Within DFT-HSE06, the (V_{Si} + Al_{Si}) complex in 3C-SiC (F-43m) (remark: Al_Si–v_Si(0) can rearrange into a lower defect; Al_Si–v_Si can rearrange into a lower defect) is found to have a total magnetization for charge state q = 0 of 1 μB.
Within DFT-HSE06, the (Mg_{Zr} + C_{O}) complex in m-ZrO2 is found to have a total magnetization for charge state q = +4 of 0 μB, a total magnetization for charge state q = +2 of 0 μB, a total magnetization for charge state q = 0 of 2 μB, a total magnetization for charge state q = -2 of 0 μB and a total magnetization for charge state q = -4 of 0 μB.
Sc on Hf's site in HfZrO4 (Pc) (an ordered alloy) was studied in DFT-HSE06 (remark: the host may rearrange around Sc_Hf(+1)), where its total magnetization for charge state q = +1 equals 2 μB.
Within DFT-HSE06, the (H_{i} + Sn_{Zn}) complex in wurtzite ZnO (P63mc) is found to have a total magnetization for charge state q = +1 of 0 μB.
Within DFT-HSE06, As on Te's site next to a vacancy of Te in zinc-blende CdTe (F-43m) (remark: the host may rearrange around As_Te–v_Te(-1)) is found to have a total magnetization for charge state q = -1 of 0 μB.